VSnSe4 (vanadium tin selenide) (space group P3m1); DFT (LDA) (remark: another spin order may be lower); magnetic moment per formula unit 1.08 μB
EuPd2Pt2Ag (space group Imm2); DFT (PBEsol) (remark: another spin order may be lower); magnetic moment per formula unit 6.65 μB
Rh5Ni4 intermetallic (space group I4/mmm); hybrid DFT (HSE06); magnetic moment per formula unit 9.32 μB
Y4SbAs2 (space group Cmcm); r²SCAN+rVV10; magnetic moment per formula unit 0.00 μB